First-principles data

* YCo3Ti2N4 (R-3m): DFT (r2SCAN) unit cell volume (hexagonal axes, Z = 3) 345.3 Å³
* fluorite-type MgF2: CHGNet 0.3.0 (machine-learned potential) unit cell volume 125.1 Å³, number of atoms in the cell 12
* Rh5CuZn6 (Immm): DFT (r2SCAN) unit cell volume 316.3 Å³, number of atoms in the cell 24
* ScV2O6 (P21/c): r2SCAN+U unit cell volume (36 atoms) 370.4 Å³
* Au6ZnCu (P4/mmm): PET-OMat-S (machine-learned potential) unit cell volume 134.4 Å³, number of atoms in the cell 8, volume per atom 16.80 Å³
* Cd3Al2P4 (C2/c): rMS-RPBEl unit cell volume 812.4 Å³, number of atoms in the cell 36, volume per atom 22.57 Å³
* In5GaP5Sb (Pmm2): DFT (r2SCAN) unit cell volume 314.2 Å³, number of atoms in the cell 12
* CoS (I4/m): DFT (r2SCAN) unit cell volume 218.7 Å³, number of atoms in the cell 16